Computed values

We ran DFT (r2SCAN) on Zr₂Pt₉Cu (#123) and found that its volume is 15.7 Å³/atom.